DFT results

rev-vdW-DF2 run on AsS (space group P-3m1) finished: volume of the conventional unit cell (12 atoms) = 247.8 Å³